Simulation summary

r²SCAN gives NaNd2RuO6 in P21/c a conduction-band effective mass of 4.40 m_e.

LDA gives cubic InPtHfLi in F-43m, #216 a conduction-band effective mass of 1.34 m_e.

r²SCAN gives trigonal MgCu2K3Cl9 in P-3m1, #164 a conduction-band effective mass of 0.98 m_e.

HSE06 predicts that monoclinic ZnSrBa2S4 in P2/m, #10 has a conduction-band effective mass of 0.25 m_e.

mBJ gives cubic NbAu3Te4 in P-43m, #215 (remark: doubtful) a conduction-band effective mass of 1.16 m_e.

r²SCAN gives monoclinic CrTb2N4 in P21/m, #11 a conduction-band effective mass of 1.60 m_e.

r2SCAN+rVV10 gives hexagonal PbKAs in P63mc, #186 a conduction-band effective mass of 0.26 m_e.

r²SCAN predicts that tetragonal LiP7 in I41/acd, #142 has a conduction-band effective mass of 1.70 m_e.